r²SCAN run on orthorhombic ordered Ta₀.₇₅Nb₀.₂₅ (space group Cmcm) finished: elastic constant (C44) = 55.8 GPa, elastic constant (C55) = 57.7 GPa, elastic constant (C66) = 61.2 GPa
HSE run on tetragonal Ta₄Rh (space group I4/m) finished: theoretical band gap = 0.0 eV
r2SCAN+rVV10 shifted to the HSE06 gap run on trigonal TlTaO₃ (space group P3̄1c) finished: refractive index at long wavelengths = 2.19, electronic permittivity = 4.79, refractive index at 589 nm = 2.28, birefringence at long wavelengths = 0.051, birefringence at 589 nm = 0.056, Abbe number = 19
r²SCAN run on LaAgAs (space group P63/mmc) finished: wavelength (dip in reflectance) = 670 nm, reflectance (dip in reflectance) = 37 %
r²SCAN run on hexagonal Ta₂AuC (space group P6₃/mmc) finished: resistivity times mean free path along worst axis = 12.7 ×10⁻¹⁶ Ω m²
r²SCAN run on BaMg8Hg16Cd7S32 (space group I-42m), (001) surface finished: surface energy = 0.4 J/m2
HSE06 + spin-orbit coupling run on orthorhombic AgGaTeSe (space group I2₁2₁2₁) finished: undoped Seebeck coefficient (600 K) = -686 μV/K, undoped Seebeck coefficient (900 K) = -466 μV/K
r²SCAN run on rhombohedral In₂Au₃Sb₅ (space group R3m) finished: volume = 31 Å³/atom
r²SCAN run on orthorhombic HfSnO₃ (space group Pbam) finished: volume = 14 Å³/atom
HSE06 + spin-orbit coupling run on rhombohedral Ge₃As₂Se₆ (space group R3̄m), electrons finished: Seebeck coefficient at 300 K (doping 1e+18 per cm³) = -510 μV/K, Seebeck coefficient at 300 K (doping 1e+19 per cm³) = -312 μV/K, Seebeck coefficient at 300 K (doping 1e+20 per cm³) = -117 μV/K, Seebeck coefficient at 300 K (doping 1e+21 per cm³) = -45 μV/K
GGA-PBEsol run on monoclinic Fe₃Se₄ (space group C2/m), uniaxial strain ∥ [100]: -3%, transverse dimensions constant (remark: doubtful) finished: energy relative to the unstrained cell = 6.075 meV/atom
HSE run on tetragonal FeCo₂Ni (space group I4̄m2) finished: theoretical band gap = 0.0 eV
r²SCAN run on cubic Pd₆PtZn (space group Fm3̄m) finished: interband ε2 (3 eV) = 9.6, interband ε2 (5 eV) = 5.3
OFR2 run on Zr2Ta3Cr (space group R-3m) (remark: doubtful: it includes the strain energy of another functional's geometry) finished: energy of formation = 0.0 eV/atom
HSE run on a-Zr₂Al₂O₇, Cu in an interstitial position (remark: this method failed its lab check; a learned potential made the glass) finished: standard deviation over sites of the transition level above valence band (+3/+2) = 0.35 eV, standard deviation over sites of the transition level above valence band (+2/+1) = 0.45 eV, standard deviation over sites of the transition level above valence band (0/-1) = 0.71 eV, standard deviation over sites of the transition level above valence band (+1/-1) = 0.31 eV
r²SCAN run on orthorhombic YSc₂Ga₄ (space group Immm) (remark: metallic, and in good metals electrons carry most of the heat) finished: bulk over shear modulus = 1.46, longitudinal sound speed = 5.43 km/s, transverse sound speed = 3.25 km/s, mean sound speed = 3.59 km/s, Debye temperature = 392 K, minimum lattice thermal conductivity = 0.89 W/(m K)